{"formula": "Rh2PtZn", "sg": "Cm", "xc": "r2SCAN meta-GGA", "unit cell volume [Å³]": 112.2, "number of formula units Z": 2}
{"formula": "zincblende CdSe", "sg": "F-43m", "xc": "GGA-PBEsol", "unit cell volume [Å³]": 225.8, "number of formula units Z": 4, "volume per atom [Å³]": 28.23}